Computed values

Formula, Space group, System, measured, Functional, Remark, Result
PdGa(100)/K₂S₃(100) Schottky contact, -, -, -, r²SCAN+rVV10 with HSE06 band edges, this method failed a lab check: a barrier's change between two metals on one substrate, barrier height ΦBn 1.12 eV; barrier height ΦBp 1.24 eV
Mg₃P₂, #137, -, "Mg3P2 (cubic, Ia-3): formation enthalpy = -466 kJ/mol", DFT-r2SCAN, -, E_form -0.80 eV atom⁻¹
Fe3Ge, Fm-3m, +1% biaxial strain in the (110) plane, -, DFT-r2SCAN, -, ρ 8.307 g cm⁻³; mean nearest-neighbour distance 2.481 Å; shortest Fe–X distance (X in the first shell) 2.480 Å; longest Fe–neighbour distance in the first coordination sphere 2.517 Å; strain along the (110) plane normal -1.091 %
ZrMnGe, Pnma, -, -, DFT-r2SCAN, -, site magnetic moment (max.) 3.46 μ_B; magnetic polarization J 0.00 T; magnitude of the spin polarization at the Fermi level 0.00 %; energy gain of the FM state over the most stable alternative spin configuration -47 meV per magnetic atom
CuN₃Zr₂, #71, -, -, DFT-r2SCAN, -, ρ 6.59 g cm⁻³; energy above the convex hull of competing phases 100 meV per atom; atomization energy per atom 6.25 eV atom⁻¹
Ca₂Rh₂Sn₃Zn, #8, -, -, DFT-r2SCAN, -, elastic constant C46 -2.6 GPa
Y4CO3, P2/c, -, -, DFT-r2SCAN, -, mean Bader charge on yttrium atoms 1.78 e; mean Bader charge on carbon atoms -2.41 e; mean Bader charge on oxygen atoms -1.57 e
In2VO5, Cmcm, -, -, r²SCAN+U, -, splitting between the top valence band and the next same-spin band 0.00 eV